DFT results

Ir4TiCa2Ge3 in P-4m2 by r²SCAN -> titanium 3d occupation number per atom 2.8, centre of gravity of the occupied Ti 3d states with respect to the Fermi energy -2.55 eV, iridium 5d occupation number per atom 8.2, centre of gravity of the occupied Ir 5d states with respect to the Fermi energy -3.09 eV, germanium 4s occupation number per atom 1.5, centre of gravity of the occupied Ge 4s states with respect to the Fermi energy -9.68 eV